| Formula | Symmetry | Theory | Result |
|---|---|---|---|
| KAgO | P4/nmm | OFR2 | unit cell volume 100.8 Å³; number of atoms in the cell 6; volume per atom 16.81 Å³ |
| B2 AlRh | Pm-3m | DFT (PBE) | volume of the conventional unit cell 27.25 Å³; number of atoms in the cell 2; volume per atom 13.63 Å³ |
| CaMnO3 | R-3 | r2SCAN+U | volume of the conventional unit cell (hexagonal axes) 345.9 Å³; number of atoms in the cell 30 |
| At4La4OSe3 | Cm | PET-MAD-S 1.6+D3(BJ) (machine-learned potential) | volume of the conventional unit cell 881.3 Å³; number of formula units Z 2; volume per atom 36.72 Å³ |